C10H8CdN2O4S in P-421m, tetragonal by r²SCAN+rVV10 → density ρ 2.18 g/cm^3
CsGa2 in P21/m, (001) surface by r²SCAN+rVV10 → surface energy γ 0.1 J/m2
Hf6Ga2Al in P-62m by r2SCAN → plasma energy 3.34 eV, rms band velocity at the Fermi level 3.40 ×10⁵ m/s, ρ_0 × λ 15.8 ×10⁻¹⁶ Ω m², minimum plasma energy ħω_p 1.91 eV, largest intraband plasma frequency 5.12 eV, electrical resistivity times electron mean free path (ρ·λ) for transport along the best axis 6.79 ×10⁻¹⁶ Ω m²
ScRu2P2 in I4/mmm, tetragonal, neutral scandium-site vacancy (V_Sc), 25-atom cell, from the pure elements by optB86b-vdW (remark: doubtful: it includes the strain energy of another functional's geometry) → ΔE_f 3.2 eV
Gd2Sn2O7 in Fd-3m, C substituting for O (next to 4 Gd), 1 in 28 by r2SCAN → ΔE_sub 10.0 eV
MgGeSe3 in P21/m, monoclinic by r²SCAN+rVV10 → m_e* 0.32 m_e
Fe2Co5 in R-3m, rhombohedral by r2SCAN → elastic stiffness constant C11 372 GPa, elastic stiffness constant C12 130 GPa, elastic stiffness constant C13 102 GPa, elastic stiffness constant C33 405 GPa, elastic stiffness constant C44 92.5 GPa, elastic stiffness constant C14 37.5 GPa
IrGe in P213 by MACE-MPA-0 (machine-learned potential) → bulk elastic modulus 214 GPa
Mn5(SO3)2(SO4)(OH)4·2H2O in P21/m, monoclinic by HSE06 → calculated smallest direct gap 4.81 eV
V3Se4 in P-1, +1.5% uniaxial strain along [001] by PBEsol+DMFT → largest screened d-shell local moment in the paramagnetic phase 2.129 μB, maximum short-time (τ = 0) d-shell moment 2.563 μB
CdZn5S4Te2 in P3m1, trigonal, neutral sulfur-site vacancy (V_S) (site 2 of 4), 36-atom cell, from the pure elements by PBEsol → ΔE_f 3.6 eV
rock-salt tantalum carbide in Fm-3m, cubic, +1.5% uniaxial strain along [110] by HSE06 → calculated band-gap energy 0.0 eV
xenotime erbium phosphate, erbium interstitial (Er_i) by HSE06 (remark: 4f levels left out) → transition level ε(+1/+3) measured from the VBM 4.11 eV, transition level ε(+1/+3) measured down from the CBM 3.98 eV, transition level ε(−1/+1) measured from the VBM 5.39 eV, transition level ε(−1/+1) measured down from the CBM 2.69 eV, transition level ε(−3/−1) measured from the VBM 6.67 eV, transition level ε(−3/−1) measured down from the CBM 1.42 eV
Li3ErSb2 in P-3m1, trigonal by r2SCAN → real relative permittivity (n² − k²) at 633 nm 15, Im(ε) at 633 nm 16
Mg2FeTa2O8 in C2/c by HSE06 → max abs(m) in Fe atomic spheres 3.44 μB
VP on α-Ga2O3(0001) by r2SCAN → interfacial energy σ -0.11 J/m2
cubic CaSe(100)/tetragonal AlInAs2(001) [zincblende (100)] junction by r²SCAN+rVV10 → work per unit area to separate the interface into two free surfaces 0.821 J/m2, shortest nearest-neighbour distance across the interface 3.04 Å, dipole-induced potential shift at the interface -1.14 eV
Au3NbTe4 in P-43m, interstitial Au, in the growth that favours it most by r²SCAN+rVV10 with HSE06 band edges (remark: further charges may be stable) → defect formation energy with E_F halfway between the VBM and CBM 1.19 eV
Ba4Ta2O9 in P63/m, hexagonal by r²SCAN + SOC → spin-splitting energy ΔE (VB) 0.00 meV, spin-splitting parameter α of the valence band 0.00 eV Å, conduction-band spin splitting 0.00 meV, spin-splitting coefficient α for conduction electrons 0.00 eV Å
Rh2PtInB in P4/mmm, tetragonal by r2SCAN → interband contribution to ε_2 at 0.5 eV 18, interband contribution to ε_2 at 0.75 eV 23, interband contribution to ε_2 at 1 eV 37, interband contribution to ε_2 at 1.25 eV 39, interband contribution to ε_2 at 1.5 eV 36, interband contribution to ε_2 at 2 eV 30
TiBi in P63/mmc, hexagonal, (10-11) face, outermost layer a half layer of Ti, subsurface Bi by r2SCAN → site-projected magnetic moment of the outermost Ti atoms 0.24 μB
fluorite-type PtGa2 in Fm-3m, cubic by HSE06 → minimum optical phonon frequency ω_min at the Γ point (imaginary modes negative) 163.4 cm^-1
La2ScAlS6 in P21/c, monoclinic, (010) face, outermost layer S, subsurface S and La by r2SCAN → calculated energy gap at the surface 2.20 eV
Mg2ZnS3 in Cmc21 by r²SCAN+U, scaled to measurement → Mn²⁺ luminescence energy from r2SCAN+U 2.31 eV